Calculated properties

* monoclinic BaPtCuBi2 (P21/m): r2SCAN+rVV10 Cu quadrupolar coupling magnitude 3.56 MHz, highest ν_NQR(Cu) 2.05 MHz
* triclinic BaSb2F12 (P-1): r2SCAN+rVV10 Sb quadrupolar coupling magnitude 38.4 MHz, highest ν_NQR(Sb) 10.4 MHz
* tetragonal SrZnPF (P4/nmm): DFT-r2SCAN Zn quadrupolar coupling magnitude 1.68 MHz, highest ν_NQR(Zn) 0.505 MHz, EFG V_zz (P) -0.87 ×10²¹ V/m², P-site field-gradient asymmetry parameter 0.00, EFG V_zz (F) 1.07 ×10²¹ V/m², F-site field-gradient asymmetry parameter 0.00
* tetragonal Bi2ScO4Cl (P4/mmm): DFT-r2SCAN Sc quadrupolar coupling magnitude 0.385 MHz, highest ν_NQR(Sc) 0.082 MHz, EFG V_zz (O) -4.56 ×10²¹ V/m², O-site field-gradient asymmetry parameter 0.99, O quadrupolar coupling magnitude 2.82 MHz, highest ν_NQR(O) 0.748 MHz